First-principles data

B20 MnSi by HSE06 (remark: doubtful) => lowest zone-center optical phonon frequency (negative if imaginary) 151.8 cm-1
BaY2Si6 (space group P6/mmm) by r2SCAN => Bader volume averaged over Ba sites 23.2 Å3, Bader volume averaged over Y sites 16.7 Å3, Bader volume averaged over Si sites 22.1 Å3
Nb4ZnAlC2 (space group P-6m2) by SevenNet-0 (machine-learned potential) => lowest zone-center optical phonon frequency (negative if imaginary) 51.18 cm-1
KPr(SeO4)2 (space group P21/c), at 300 K by r2SCAN => a-axis phonon thermal conductivity κph 0.70 W m⁻¹ K⁻¹, b-axis lattice thermal conductivity 1.3 W m⁻¹ K⁻¹, lattice thermal conductivity along [001] 1.2 W m⁻¹ K⁻¹
tetragonal AgAlS2(110) on a tetragonal ZnSiAs2(110) substrate, fit 2 by r2SCAN+rVV10 with HSE06 band edges (remark: this method missed its lab check) => valence band offset Ev(AgAlS2) − Ev(ZnSiAs2) -1.37 eV, conduction band offset Ec(AgAlS2) − Ec(ZnSiAs2) 0.13 eV
(1 1 0) Pb6CdTeO10 surface (space group C2221), top layer Pb, then a half layer of Pb2O2 and O, from the bulk band edges by HSE06 => surface ionisation energy 5.5 eV
Ba3P6O6N8 (space group P-3), nitrogen vacancy defect, site 6g at 0.02 0.33 0.4, in equilibrium with the phases into which the crystal would decompose by r2SCAN with HSE06 band edges (remark: further charges may be stable) => energy of formation for net charge +1 with the electron chemical potential at the VBM -0.52 eV, energy of formation for net charge 0 with the electron chemical potential at the VBM 2.38 eV, energy of formation for net charge -1 with the electron chemical potential at the VBM 5.44 eV, energy of formation for net charge -2 with the electron chemical potential at the VBM 9.86 eV, energy of formation for net charge -3 with the electron chemical potential at the VBM 14.94 eV
Hf4CuC2 (space group Cmcm) by r2SCAN => Fermi-level DOS projected onto Hf 5d orbitals (per eV per Hf atom) 0.54, Fermi-level DOS projected onto Cu 3d orbitals (per eV per Cu atom) 0.14, Fermi-level DOS projected onto C 2p orbitals (per eV per C atom) 0.097
Mg3Ni2In (space group Fd-3m) by r2SCAN => reflectivity (450 nm) 62 %, reflectivity (550 nm) 67 %, reflectivity (633 nm) 68 %, reflectivity (650 nm) 69 %
MnAgZnIn (space group P4mm), -0.75% uniaxial strain along [110] by AM05 (remark: doubtful) => spin polarization around the Fermi energy -21.68 %
YV2Ga2 (space group I4/mmm) by GAM => lowest zone-center optical phonon frequency (negative if imaginary) 145.3 cm-1
C22H24N2O6 (space group P-1) by r2SCAN+rVV10 => C24 -1.8 GPa, C25 -0.1 GPa, C26 -0.6 GPa, C34 6.6 GPa, C35 4.5 GPa, C36 2.0 GPa
C12H20Ca2CuN6O22 (space group P-1) by r2SCAN+U+rVV10 => O–H nearest-neighbor distance 0.97 Å, C–H nearest-neighbor distance 1.08 Å, C–O nearest-neighbor distance 1.23 Å, O–N nearest-neighbor distance 1.24 Å, C–N nearest-neighbor distance 1.32 Å, Cu–O nearest-neighbor distance 1.97 Å
Zr2Ga/InGaP2(001) interface by r2SCAN with HSE06 band edges (remark: this method failed its lab check) => n-type Schottky barrier height 0.72 eV, p-type Schottky barrier height 1.01 eV
Fe0.71P0.18Mo0.06B0.05 metallic glass by r2SCAN (remark: a learned potential made the glass) => specific heat capacity in the harmonic approximation at 500 K 0.465 J/(g K), specific heat capacity in the harmonic approximation at 600 K 0.471 J/(g K)
Bi2GeO5 (space group Cmc21), hydrogen interstitial by HSE06 => (+1/−1) CTL above the VBM 3.19 eV, (+1/−1) CTL below the CBM 0.60 eV
HfPdAg (space group I4mm) by r2SCAN => maximum ρλ over the transport axes 19.1 ×10⁻¹⁶ Ω m²
ZnPtF6 (space group P-31c), at 600 K by r2SCAN => ω at 50% κph accumulation 51 cm-1, ω at 90% κph accumulation 156 cm-1
Bi6CrO12 (space group R-3) by r2SCAN => conduction-band effective mass 1.50 m₀
ScVO4 (space group Cmcm), vanadium vacancy defect by r2SCAN with HSE06 band edges (remark: further charges may be stable) => (+2/+1) CTL above the VBM 1.73 eV, (+2/+1) CTL below the CBM 2.90 eV, (+1/0) CTL above the VBM 1.79 eV, (+1/0) CTL below the CBM 2.84 eV
CdS (space group R3m), electrons in the conduction band by HSE06 with spin–orbit coupling => thermopower at 300 K for a doping level of 1e+18 cm⁻³ -273 uV/K, thermopower at 300 K for a doping level of 1e+19 cm⁻³ -105 uV/K, thermopower at 300 K for a doping level of 1e+20 cm⁻³ -29 uV/K
ordered InP0.5Sb0.5 (space group R3m), on the lattice of In2AsSb by r2SCAN => lowest zone-center optical phonon frequency (negative if imaginary) 32.35 cm-1
CuTa4S8 (space group P-1) by HSE06 => computed band gap Eg 0.0 eV
YNiCoO4 (space group P-1) by r2SCAN+U => atomic volume 11 A^3/atom
K4TlF5 (space group Immm) by r2SCAN => F 2p orbital occupancy per atom 5.8, occupied F 2p band center relative to the valence band maximum -2.43 eV
SrCuScSe2S (space group Cmcm), F on Se's site by HSE06 => (+1/0) CTL above the VBM 1.59 eV, (+1/0) CTL below the CBM 0.03 eV
Ga4As3P (space group P-43m) by r2SCAN => temperature derivative of the conduction band minimum energy at 300 K without thermal expansion -0.14 meV/K, conduction band edge shift due to zero-point motion in a fixed cell -18 meV, phonon-induced CBM shift at T = 300 K in a fixed cell -50 meV
amorphous Ti85La10Zr5 oxide by r2SCAN+rVV10 (remark: a learned potential made the glass) => optical relative permittivity ε_opt 5.48, static dielectric constant 33.3
CaHfGe2O7 (space group C2) by r2SCAN => average Bader charge of Ca 1.64 e, average Bader charge of Hf 2.78 e, average Bader charge of Ge 2.51 e, average Bader charge of O -1.35 e
SrTiO3 (space group P4mm), electrons in the conduction band by HSE06 with spin–orbit coupling => peak τ-scaled power factor σS²/τ at 300 K under the constraint abs(S) ≥ 100 μV K⁻¹ 18 ×10¹⁰ W/(m K² s)
PdNi2Sn (space group P4/mmm) by LDA (remark: doubtful: it includes the strain energy of another functional's geometry) => E_form -0.3 eV/atom
Ti-Al metallic glass (50 at.% Al, balance Ti) by r2SCAN (remark: a learned potential made the glass; some cells are partly ordered; not converged) => thermoelectric power (TEP) at 300 K 0.9 uV/K